Computed values

Cu₁₀CaBa (Pmmm) | r²SCAN | Ba 5p electron count per atom (filled states): 6.0 | centroid of the occupied Ba 5p PDOS (E_F = 0): -13.56 eV | Cu 3d electron count per atom (filled states): 9.8 | centroid of the occupied Cu 3d PDOS (E_F = 0): -3.10 eV
In₅AgO₈ (F-43m) | r²SCAN | plasma frequency: 0.83 eV | v_F,rms: 1.65 ×10⁵ m/s | resistivity–mean free path product (ρλ): 219 ×10⁻¹⁶ Ω m²
Sc3Ni2Zn3 (P-62m) | r²SCAN | G: 32.5 GPa | Young modulus: 87.6 GPa | ν: 0.35 | ρ_calc: 5.65 g/cc | hydrostatic bulk modulus: 94.8 GPa | A_U: 0.15
AgLiCsF₆ (P-31c) | mBEEF | calculated E_gap: 0.00 eV
Sc₂CdSe₄ (Fd-3m), Se self-interstitial, optimal growth conditions for forming the defect | r2SCAN+rVV10 with HSE06 band edges | formation energy for E_F in the middle of the band gap: 1.29 eV
AuNi₄La₂Ge₃ (P-4m2) | r²SCAN | formation enthalpy: -0.61 eV/atom
Co₂Sr₂P₂N (C2/m) | r²SCAN | 46 component of the elastic stiffness tensor in Voigt notation: 6.2 GPa
CdNiRhSc (F-43m) | LDA | atomic volume: 14.8 Å³/atom